Ca6SiGeN6 [R3]
functional: LDA
computed VBM–CBM gap: 0.6 eV

rock-salt AlN, +1.5% axial strain in the [001] direction
functional: HSE06+BSE
n(589 nm) with excitonic effects: 2.373
experimental value: unstrained AlN (wurtzite, P63mc): refractive index 2.2 (300 K)

amorphous HfAl2O5, Si on O's site, mean over sites
functional: HSE06
remark: this method missed its lab check; a learned potential made the glass; only 2 of 6 sites gave a value
E_vert(+2→+1) referenced to the valence band maximum: 5.36 eV
Ec − E_vert(+2→+1): 0.16 eV

Sr2MgAu2 [C2/m]
functional: r²SCAN
L* (CIELAB colour): 86
a* (CIELAB colour): -2
CIE b*: 4
CIE 1976 a,b chroma: 4